First-principles data

formula & space group & system & theory & remark & result \\
\hline
diamond cubic Si & - & C_Si–S_Si center & HSE06 & - & binding energy Eb ((C_Si-S_Si)[+1] from C_Si[0] + S_Si[+1], isolated defects minus complex) 0.65 eV; binding energy Eb ((C_Si-S_Si)[0] from C_Si[0] + S_Si[0], isolated defects minus complex) 1.14 eV \\
HfO2 & #29 & La_Hf–Mg_Hf center & HSE06 & the host may rearrange around Mg_Hf(0) & binding energy Eb ((La_Hf-Mg_Hf)[-1] from La_Hf[-1] + Mg_Hf[0], isolated defects minus complex) 1.03 eV \\